First-principles data

r2SCAN predicts that LiNa₂K₃TeO₆ (#9) has a position of the strongest infrared absorption band of 387 cm⁻¹, an IIR of the strongest band of 748 km/mol, a total infrared absorption intensity of 5215 km/mol and a largest ωLO among the polar modes of 673 cm⁻¹.

r2SCAN predicts that RuGaBa₂O₆ (#225) has a Ga NQCC (absolute value) of 0.053 MHz, a frequency of the uppermost Ga NQR line of 0.027 MHz, a Ru-site Vzz of -0.039 ×10²¹ V/m², a Ru quadrupolar asymmetry parameter ηQ of 0.00, a Ru NQCC (absolute value) of 0.431 MHz and a frequency of the uppermost Ru NQR line of 0.129 MHz.

optB86b-vdW gives Au₄Zr (#87) (+2% (001) biaxial strain, out-of-plane dimension fixed) a computed energy band gap of 0.0 eV.

HSE06 predicts that AuAgYMg (#139) has a density of states N(E) averaged over approximately EF ± 0.4 eV of 0.438 states/eV per atom and a highest zone-center phonon frequency of the computed cell of 213.1 cm⁻¹.

PET-OMat-S (machine-learned potential) predicts that Sn₃RhIr₂Mn₃Ti₃ (#44) has a highest zone-center phonon frequency of the computed cell of 274.1 cm⁻¹ and a ΔE_mix vs. F4̄3m TiMnRhSn and F4̄3m TiMnIrSn of -0.476 meV atom⁻¹.

r²SCAN+rVV10 with HSE06 band edges gives the Va_H defect in C₂₄H₁₈Cu₂I₂N₄O₃ (#5) (Wyckoff position 4c at (0.13, 0.89, 0.68), chemical potentials set by the host's decomposition phases) (remark: further charges may be stable) an energy of formation for net charge 0 with the electron chemical potential at the VBM of 1.55 eV and an energy of formation for net charge -1 with the electron chemical potential at the VBM of 2.61 eV.

PBEsol gives MgSbSe₂I (#12) (-1.6% uniaxial deformation along [100]) a lowest optical phonon frequency at Γ (imaginary shown as negative) of 39.86 cm⁻¹, an average ε∞ of 9.935 and a directionally averaged long-wavelength refractive index of 3.152.

r2SCAN predicts that ordered Si₁.₅Ge₀.₅C (#36) has an average electron effective mass of 0.31 m_e.

r2SCAN predicts that PuMgNa₂S₄ (#10) has a magnitude of ms(Pu) with SOC of 3.75 μ_B.

r²SCAN+rVV10 predicts that αII-VO₅P (T/K = 600) has an a-axis phonon thermal conductivity κph of 6.5 W/m-K, a LTC along the b-axis of 6.5 W/m-K and a c-axis lattice thermal conductivity of 2.0 W/m-K.

r2SCAN gives ZnCuP₂O₇ (#5) an E_above_hull of 15 meV atom⁻¹, a cohesive energy per atom of 4.90 eV per atom and a density of 4.22 g/cm³.

PBEsol with spin–orbit coupling gives ZrGeSb (#129) a bulk resistivity at room temperature of 21 μΩ·cm.